DFT results

compound  space group  case  theory  remark  300 K Seebeck coefficient when doped to 1e+18 carriers per cubic centimeter [uV/K]  300 K Seebeck coefficient when doped to 1e+19 carriers per cubic centimeter [uV/K]  300 K Seebeck coefficient when doped to 1e+20 carriers per cubic centimeter [uV/K]  300 K Seebeck coefficient when doped to 1e+21 carriers per cubic centimeter [uV/K]
ordered ZnGe0.5Si0.5N2  P2_1  hole transport  HSE06+SOC  -  674  478  294  148
BaZn(CO3)F2  P63/m  holes  HSE06+SOC  The holes are so heavy that they may hop rather than move in bands, which the calculation assumes  842  644  445  246